Ca2Ir4Ga3Sn (P-4m2) was studied in DFT (r2SCAN), where its number of electrons in occupied 5d states per Ir atom equals 8.3, its occupied Ir 5d band center relative to the Fermi level equals -2.43 eV, its number of electrons in occupied 4s states per Ga atom equals 1.3, its occupied Ga 4s band center relative to the Fermi level equals -6.95 eV, its number of electrons in occupied 4p states per Ga atom equals 2.3 and its occupied Ga 4p band center relative to the Fermi level equals -3.32 eV.
CaAg2F12 (P-4m2, no. 115) was studied in r²SCAN+rVV10, where its energy separation between the two highest valence bands equals 0.00 eV.
Within G0W0 with spin-orbit coupling, InVO4 (Cmcm) is found to have a computed band gap of 5.35 eV.
Within DFT (r2SCAN), Y12Ge5S28 (P1) is found to have a ΔEf of -1.73 eV atom⁻¹.
the MoSi2(110)–1L GaSe interface was studied in r²SCAN+rVV10, where its Wad (unrelaxed) equals 0.563 J/m², its height of the monolayer above the substrate surface equals 2.936 Å, its work function Φ of the contact equals 4.177 eV and its sheet-induced vacuum level shift equals -0.239 eV.
the monoclinic Y2MoO6(010)/hexagonal WS2(0001) interface was studied in r²SCAN+rVV10, where its work of separation per unit area equals 0.319 J/m², its minimum atom–atom distance between film and substrate equals 2.94 Å and its dipole potential step across the interface equals 0.148 eV.
Valence-band holes in chalcopyrite copper indium telluride was studied in HSE06 + SOC, where its maximum PF/τ at 300 K equals 5.1 ×10¹⁰ W/(m K² s), its maximum PF/τ at 600 K equals 15 ×10¹⁰ W/(m K² s) and its maximum PF/τ at 900 K equals 30 ×10¹⁰ W/(m K² s).
Within DFT (r2SCAN), Y2Mo3Si4 (P21/c, no. 14) is found to have a stiffness coefficient c46 of 3.0 GPa.
Y2NiRh (P4/mmm, no. 123) was studied in DFT (r2SCAN), where its bulk resistivity times mean free path along the axis where the product is largest equals 13.0 ×10⁻¹⁶ Ω m².
Within DFT (r2SCAN), K2BaHfW2O9 (P3m1, no. 156) is found to have a mean atomic volume of 13.0 Å^3/atom.
SiTeS (P21/c, no. 14) (T = 300 K) was studied in r²SCAN+rVV10, where its frequency at 50% cumulative lattice thermal conductivity equals 30 1/cm and its frequency at 90% cumulative lattice thermal conductivity equals 336 1/cm.
strontium hexaboride (SrB6) (Pm-3m, no. 221) was studied in DFT (r2SCAN), where its ΔEf equals -0.53 eV atom⁻¹. As measured, SrB6 (Pm-3m) has a formation enthalpy of -50.4 kcal/mol (298 K).
YRu2Ge2 (I4/mmm, no. 139) was studied in hybrid DFT (HSE06), where its computed band gap equals 0.00 eV.
CoFeO(PO4) (Pnma) (at 600 K) was studied in r²SCAN+U, where its cutoff frequency for 50% of the phonon heat transport in 100 nm grains equals 78 1/cm and its cutoff frequency for 90% of the phonon heat transport in 100 nm grains equals 344 1/cm.
Within DFT (r2SCAN), Al6Ge5 (R-3c, no. 167) is found to have an in-plane electron effective mass m*ab of 0.25 m_e and an electron effective mass along c of 0.30 m_e.
Within DFT-PBEsol, In3Al2P2Sb3 (R3m, no. 160) is found to have a mean atomic volume of 28.6 Å^3/atom.
S on Hf's site in amorphous HfO2 was studied in hybrid DFT (HSE06) (remark: this method missed its lab check; a learned potential made the glass; often inside a band), where its trap level σ over sites (vertical transition +1 → +2, energies from Ev) equals 0.21 eV.
SrMg2(PO4)2 (P-3, no. 147) was studied in DFT (r2SCAN), where its max. polar LO freq. equals 1262 1/cm.
Cd4MgTe5 (Imm2, no. 44) was studied in PET-MAD-S 1.6 (machine-learned potential), where its ΔEf equals -0.69 eV atom⁻¹.
Fe2Pt6B (Fm-3m, no. 225) was studied in DFT (r2SCAN), where its magnetization M equals 0.00 μB per atom.
Within r²SCAN+rVV10, Tl2IF5 (P-1) is found to have a ΔEf of -1.69 eV atom⁻¹.
Within rMS-RPBEl, molybdenum at the tantalum position (Mo_Ta) in ScTaRuIr (F-43m, no. 216) (1 out of 8) is found to have a DOS near EF (about ±0.4 eV) of 0.822 states/eV per atom.
Within optPBE-vdW, YIrCoSi2 (I-4m2, no. 119) is found to have a ΔEf of -0.91 eV atom⁻¹.
Within r²SCAN + SOC, valence-band holes in Ti4SnO10 (P-1, no. 2) is found to have a maximum PF/τ at 300 K of 5.2 ×10¹⁰ W/(m K² s), a maximum PF/τ at 600 K of 14 ×10¹⁰ W/(m K² s) and a maximum PF/τ at 900 K of 22 ×10¹⁰ W/(m K² s).
Ni8Nb15MoO48 (P1, no. 1) was studied in r²SCAN+U (remark: the magnetic order is undecided), where its max. atomic moment equals 1.70 μB, its saturation magnetisation μ_0M_s equals 0.10 T and its energy advantage of parallel spin alignment over the best alternative arrangement equals -3 meV per magnetic atom.
Within DFT (r2SCAN), the (001) surface of Y5Al2Sb (I4/mcm) (ending in Sb over 2 Y and, on the other side, ending in 2 Y over YAl2) is found to have a mean surface excess energy per unit area of 0.82 J/m² and a mean tensile surface stress averaged over in-plane directions of 1.0 N/m.
CaYCr2O8 (F222) was studied in r²SCAN+U, where its modulus of elasticity in shear equals 42.0 GPa, its elastic modulus (E) equals 112 GPa, its Poisson coefficient equals 0.33, its theoretical density equals 3.76 g/cc, its hydrostatic bulk modulus equals 110 GPa and its AU equals 2.7.
Ag2Cu4Al (R3m) was studied in EAM (force field), where its mean atomic volume equals 14.4 Å^3/atom.
TaMoCo6 (P4/mmm, no. 123) was studied in DFT-PBEsol (remark: without LO-TO splitting), where its highest phonon wavenumber at q = 0 (without LO–TO splitting) equals 278 1/cm.
MgCd3S4 (P-43m) was studied in rev-vdW-DF2, where its lowest optical phonon frequency at Γ (imaginary shown as negative) equals 47.97 1/cm.
the Ba2Ti3Se8 (110) surface (C2/m, no. 12) (film thickness 13.2 Å) was studied in sX-LDA, where its computed minimum direct band gap equals 1.501 eV.
Within r²SCAN + SOC, Cs3Zn2PaO6 (P-3m1, no. 164) is found to have a valence-band spin splitting of 0.00 meV, a linear-in-k valence-band spin-splitting parameter of 0.00 eV Å, a spin splitting ΔCB of 0.00 meV and a spin-splitting coefficient α for conduction electrons of 0.00 eV Å.